DFT results

Ca2TiSiO6 in Fm-3m
functional: r²SCAN
remark: has imaginary modes; without LO-TO splitting
highest phonon wavenumber at q = 0 (without LO–TO splitting): 911 cm⁻¹